DFT results

DFT (r2SCAN) run on Li3AuGa2 [#141] finished: first-neighbor distance r(Au–Ga) = 2.67 Å, first-neighbor distance r(Li–Au) = 2.67 Å, first-neighbor distance r(Li–Ga) = 2.67 Å
DFT (r2SCAN) run on Sr2ThH8 [Immm] finished: effective mass of electrons = 0.87 m₀
r²SCAN+rVV10 run on C15H13Br2MnN3 [#2] finished: G-modulus = 5.1 GPa, Young's modulus of elasticity = 13.5 GPa, Poisson's ratio ν = 0.33, theoretical density = 1.99 g/cc, bulk modulus = 13.0 GPa, AU = 1.5
PBEsol+D3 run on Cd2TeS [#115] finished: atomic volume = 28.5 A^3/atom